Simulation summary

| Compound | Symmetry | Theory | Remark | Total spin moment [μB/formula unit] |
|---|---|---|---|---|
| calcite-type VBO3 | - | vdW-DF2 | - | 2.0 |
| La2PtSi3 | C2221 | DFT-r2SCAN | - | 0.00 |
| Li24Nb7VO32 | R3m | DFT-r2SCAN | - | 0.00 |
| NpBi | P4/mmm | DFT-PBE | - | 4.77 |
| Bi1 O6 Ti1 U1 | P-31c, no. 163 | r²SCAN+U | - | 1.00 |
| I1 La1 Ni1 O6 | P312, no. 149 | PBEsol+SOC | other calculations of this phase find no net moment | 2.00 |
| elpasolite-type K2NaGaF6 | Fm-3m, no. 225 | DFT-HSE06 | - | 0.00 |
| Cr1 Na1 O8 S2 | C2/m, no. 12 | r²SCAN+U | - | 0.00 |
| Mo1 Pt2 Se4 Te2 | P-3m1, no. 164 | optB88-vdW | - | 0.23 |
| Ga4 Ge3 O12 | C2/m, no. 12 | DFT-r2SCAN | - | 0.00 |
| La1 Mn1 Ru1 Si2 | I-4m2, no. 119 | DFT-r2SCAN | - | 2.65 |
| Al1 Ga1 P2 | P-4m2, no. 115 | DFT-r2SCAN | - | 0.00 |
| Co6 Fe1 Mn1 | Fm-3m, no. 225 | DFT-PBEsol | another spin order may be lower | 13.54 |
| Co1 O6 Pb2 Sb1 | Fm-3m, no. 225 | DFT (LDA) | doubtful: the cells may be in different spin or electronic states, so their differences needn't come from the stated change; another spin order may be lower | 3.84 |
| O4 Ta4 V1 | Cmmm, no. 65 | DFT-PBE | - | 0.60 |
| Fe2 Si1 V1 | P4_2/mmc, no. 131 | DFT-r2SCAN | - | 4.30 |
| Co1 I6 Sr2 | C2/m, no. 12 | SCAN+rVV10 | another spin order may be lower | 3.00 |
| Ba2 Bi3 Li1 | P2_1/m, no. 11 | r²SCAN+rVV10 | - | 0.00 |
| Cu1 O2 Ru1 | R-3m, no. 166 | DFT-r2SCAN | the magnetic order is undecided | 1.0 |
| O8 Ti3 W1 | Immm, no. 71 | DFT-HSE06 | another spin order may be lower | 2.00 |
| Mn1 Ni4 Pd2 Pt1 | P4/mmm, no. 123 | WC | another spin order may be lower | 6.67 |
| Al2 Bi2 Te5 | P-3m1, no. 164 | rev-vdW-DF2 | - | 0.00 |
| Co4 Ge2 Hf1 | P4_2/mnm, no. 136 | DFT-PBE | - | 0.00 |
| 1T-Li2MnO2 | - | vdW-DF | other calculations of this phase find no net moment | 5.0 |